Calculated properties

Compound	Space group	Theory	Remark	E_f [eV per atom]
tetragonal Cu4Ni4Zn	#139	PET-OMat-S (machine-learned potential)	-	-0.04
monoclinic Ga9Rh3Sc2	#15	DFT (r2SCAN)	-	-0.70
tetragonal La2Rh4Sn3Y	#115	DFT (r2SCAN)	-	-0.84
tetragonal AlBaGaS4	#125	DFT-LDA	doubtful: it includes the strain energy of another functional's geometry	-1.43